With r²SCAN, we obtain for ScTaFeCo in F-43m a calculated energy gap of 0.0 eV.